| formula | symmetry | case | method | remark | result |
|---|---|---|---|---|---|
| Lu2O6W | I-42m, no. 121 | - | HSE06 | - | computed bandgap energy 5.62 eV |
| C6H12N2O8 | P-1, no. 2 | - | LDA | doubtful: it includes the strain energy of another functional's geometry | E_f -0.96 eV per atom |
| C2Y3 | P-3m1, no. 164 | (0001) slab, outermost layer Y, subsurface C | r²SCAN+rVV10 | - | E_surf 0.67 J m-2 |
| La4IrSe3 | R-3m | - | r²SCAN+rVV10 | - | density 7.31 g cm⁻³; energy relative to competing phases 13 meV atom⁻¹; cohesive energy E_c 5.97 eV per atom; total density of states (TDOS) at E_F 0.55 per eV per atom |
| L21 Ni2SnV | - | - | revPBE+D3 | - | E_f -0.17 eV per atom |
| SSe2 | C2, no. 5 | point defect H(i) | r²SCAN+rVV10 with HSE06 band edges | - | zero-phonon line energy E_ZPL for capture of a hole by the defect with charge -1 1.09 eV; structural relaxation energy after a defect of charge -1 captures a hole 0.38 eV; average phonon energy ⟨ħω⟩ for hole trapping at a defect of charge -1 21 meV; classical activation energy for non-radiative capture of a hole by the defect with charge -1 0.33 eV; luminescence band maximum for radiative capture of a hole by the defect with charge -1 0.71 eV; FWHM at room temperature of the luminescence from hole capture by a centre of charge -1 0.34 eV |
| Ba2FeF6 | Cmce | - | r²SCAN+U | - | elastic stiffness C44 24.1 GPa; elastic stiffness C55 23.0 GPa; elastic stiffness C66 23.1 GPa |
| K3Zn2MnF9 | P4/mmm | - | HSE06 | - | computed bandgap energy 4.30 eV |
| Ca6SbSe4 | Cmcm, no. 63 | - | r²SCAN+rVV10 | - | total m_s (with SOC) 1.00 μB per formula unit |
| GaNiSb | F-43m, no. 216 | - | r2SCAN | - | d_NN(Ni–Ga) 2.58 Å; d_NN(Ni–Sb) 2.58 Å |
| Co4ScZr | F-43m, no. 216 | - | r2SCAN | - | density 7.835 g cm⁻³; nearest-neighbor distance averaged over all atoms 2.539 Å; lattice constant a 6.806 Å; average nearest-neighbor distance at the 16-coordinate Zr site 2.854 Å |
| P4Pd2Sr3Zn2 | P-3m1, no. 164 | - | r2SCAN | - | ε_1 at 633 nm 6.2; dielectric loss factor ε″ at 633 nm wavelength 6.8 |